Simulation summary

SbGa₃Se₄S₂ (Cm) by HSE06 → volume of the conventional unit cell (Z = 2) 539.0 Å³